mercury zinc oxide HgZn₂O₃ [Fdd2, orthorhombic], (010) facet | r2SCAN | surface energy γ: 0.67 J m-2
amorphous 62.9SiO₂·14.3La₂O₃·22.9TiO₂ | r²SCAN+rVV10 (remark: a learned potential made the glass) | harmonic lattice specific heat C_V at 100 K: 0.220 J/(g K) | harmonic lattice specific heat C_V at 150 K: 0.328 J/(g K) | harmonic lattice specific heat C_V at 200 K: 0.413 J/(g K) | harmonic lattice specific heat C_V at 250 K: 0.481 J/(g K) | harmonic lattice specific heat C_V at room temperature: 0.536 J/(g K) | harmonic lattice specific heat C_V at 400 K: 0.616 J/(g K)
AlSrLiF₆ (LiSAF), temperature: 300 K | r2SCAN | lattice thermal conductivity κ_L in the a direction: 2.3 W/m·K | lattice thermal conductivity along the b axis: 2.3 W/m·K | lattice thermal conductivity along the c axis: 2.5 W/m·K [lab value: thermal conductivity 3.3 W/(m K) (trigonal, 300 K), thermal conductivity 3.1 W/(m K) (single crystal, along c)]
Ca₄LaO₁₀B₃ [Cm, monoclinic], self-trapped electron | r2SCAN | self-trapping energy E_ST: 0.71 eV | energy level below the conduction band minimum: 2.67 eV | strain energy of the distorted lattice: 1.96 eV
intermetallic CaMgCu [Cmcm, orthorhombic] | r2SCAN (remark: metallic, and in good metals electrons carry most of the heat) | B/G: 1.98 | longitudinal elastic wave velocity (v_l): 4.80 km/s | transverse acoustic velocity: 2.63 km/s | v_m: 2.94 km/s | Debye temperature: 308 K | κ_L,min: 0.70 W/m·K
sodium mercury phosphide Na₄HgP₂ [R-3m, rhombohedral], point defect Vac_P | r²SCAN+rVV10 with HSE06 band edges | no-phonon line energy for hole trapping by the defect in charge state 0: 1.25 eV | relaxation energy for hole capture in charge state 0: 0.28 eV | average vibrational quantum for hole capture by a center of charge 0: 25 meV | lower bound on the HR factor for hole capture at charge 0: 11.1 | classical barrier ΔE_b for non-radiative hole capture in the 0 charge state: 0.85 eV | peak emission energy E_em for hole capture at charge 0 (if radiative): 0.97 eV
calcium magnesium tungsten nitride CaMg₂WN₄ [Pmn2₁, orthorhombic] | r2SCAN | mean atomic volume: 14.0 Å3/atom
ordered Cs₀.₅Li₀.₅PuF₄ [P2/m, monoclinic] | r2SCAN | energy above the convex hull: 109 meV per atom | cohesive energy: 5.02 eV atom⁻¹ | density: 6.29 g/cm3 | formation enthalpy with spin-orbit coupling: -3.681 eV atom⁻¹
Sr₂NiB₂O₆ [C2/m, monoclinic] | r²SCAN+U (remark: without LO-TO splitting) | maximum zone-center phonon frequency (no LO-TO splitting): 1258 cm-1
intermetallic LaAg₂Al₃ [P6/mmm, hexagonal] | LDA | mean atomic volume: 18.9 Å3/atom
BaZnPO₄F [P2₁/c, monoclinic] | PBEsol | mean atomic volume: 14.8 Å3/atom
half-Heusler CdLiAs | r2SCAN | orientationally averaged static dielectric constant ε(0): 19.2 | average polar optical phonon (POP) energy: 29 meV | mean phonon energy: 21 meV